Within PBEsol, SrScPd₂Al (space group I-4m2) is found to have a lowest Γ-point phonon frequency excluding acoustic modes (imaginary reported as negative) of 104.8 cm-1, a basal-plane resistivity due to electron-phonon scattering at 300 K of 25.88 μΩ cm, a phonon contribution to the c-axis resistivity at 300 K of 31.20 μΩ cm, an electron-phonon coupling parameter of 0.324 and a mean free path le of conduction electrons at 300 K of 6.391 nm.
Within EAM (force field), Fe₇Ni (space group Pmmm) is found to have a lowest Γ-point phonon frequency excluding acoustic modes (imaginary reported as negative) of 63.20 cm-1.
Within MACE-MPA-0 (machine-learned potential), MoCr₇ (space group I4/mmm) ((001) plane strained biaxially by -2%) is found to have a lowest Γ-point phonon frequency excluding acoustic modes (imaginary reported as negative) of 161.2 cm-1.
Within HSE06, Mg₂Zn₃S₄Te (space group R3m) is found to have a lowest Γ-point phonon frequency excluding acoustic modes (imaginary reported as negative) of 30.89 cm-1.
Within GFN1-xTB (tight binding), ZrS₃ (space group P2₁/m) (remark: doubtful: it relaxed to a cell whose proportions differ from the given one's by over 8%) is found to have a lowest Γ-point phonon frequency excluding acoustic modes (imaginary reported as negative) of 78.59 cm-1.
SiN2 (space group Pa-3) (-2.4% biaxial strain in the (001) plane) was studied in PBEsol, where its lowest Γ-point phonon frequency excluding acoustic modes (imaginary reported as negative) equals 400.1 cm-1, its average electronic part of the relative permittivity equals 5.475 and its zero-frequency electronic refractive index (directional average) equals 2.340.
Co₂NiAl (space group P4/mmm) was studied in MACE-MPA-0 (machine-learned potential), where its lowest Γ-point phonon frequency excluding acoustic modes (imaginary reported as negative) equals 134.3 cm-1.
Ga (space group R-3m) was studied in PET-OMat-S (machine-learned potential), where its lowest Γ-point phonon frequency excluding acoustic modes (imaginary reported as negative) equals 56.57 cm-1.
ZnSiP₂ (space group Pna2₁) was studied in HSE06, where its lowest Γ-point phonon frequency excluding acoustic modes (imaginary reported as negative) equals 86.65 cm-1.
Within PBEsol, Na₂Ba₂UO₂S₄ (space group P-1) ((001) plane strained biaxially by +4.5%) is found to have a lowest Γ-point phonon frequency excluding acoustic modes (imaginary reported as negative) of 75.37 cm-1, an average electronic part of the relative permittivity of 5.056 and a zero-frequency electronic refractive index (directional average) of 2.248.